First-principles data

As measured, TiO2 (phase not stated) has a refractive index of 2.71 (average index). As measured, TiO2 (rutile, P42/mnm) has an electronic permittivity of 7 and a size of the birefringence of 0.28 (at 589 nm). DFT (PBE) gives tetragonal TiO2 (titania) (P4_2/nmc, tetragonal) a mean clamped-ion dielectric constant of 7.859, an orientationally averaged refractive index in the long-wavelength limit of 2.803 and a ne − no of -0.481.